formula & symmetry & functional & bulk modulus [GPa] \\
\hline
SrPd5As2 & Immm & r2SCAN & 110 \\
Ca₄Ag₂ZnGa & R3̄m & r2SCAN & 40 \\
YScZn₂Sn₂ & P6₃/mmc & r2SCAN & 71 \\
WC-type HfS & P6̄m2 & r2SCAN+rVV10 & 164 \\